Computed values

With r²SCAN+U, we obtain for K8Ni2Mo3O16 in P1 (remark: the magnetic order is undecided) a magnetic moment of 2.00 μB/formula unit.

Calculations on monoclinic Hf2 Mn3 Nb1 in P2_1/m, monoclinic with r2SCAN yield a magnetic moment of 0.00 μB/formula unit.

Calculations on Li2ZnB2O5 in C2221 with r2SCAN yield a magnetic moment of 0.00 μB/formula unit.

With PBEsol, we obtain for orthorhombic Ge1 Ti1 in Pnma, orthorhombic a magnetic moment of 0.00 μB/formula unit.

Calculations on tetragonal Cu1 Li1 O1 in I4_1/acd, tetragonal with r2SCAN yield a magnetic moment of 0.00 μB/formula unit.

Calculations on CuScP2Se6 in P31c with PBE yield a magnetic moment of 0.00 μB/formula unit.

Calculations on orthorhombic Be1 O1 in Pbca, orthorhombic with r2SCAN yield a magnetic moment of 0.00 μB/formula unit.

Calculations on tetragonal Cs1 Li5 Se3 in P4/nmm, tetragonal with PBE yield a magnetic moment of 0.00 μB/formula unit.